Compound	Symmetry	Method	Resistivity at 300 K (a) [μΩ cm]	Resistivity at 300 K (b) [μΩ cm]	Resistivity at 300 K (c) [μΩ cm]	measured
orthorhombic yttrium cobalt silicide (YCoSi$_{2}$)	Cmcm, orthorhombic	r²SCAN	21	75	16	-
orthorhombic titanium silicide (TiSi)	Cmcm, orthorhombic	r²SCAN	17	19	15	TiSi (Pnma): resistivity = 63 μΩ cm (298 K); TiSi (orthorhombic, Pnma): resistivity = 63 μΩ cm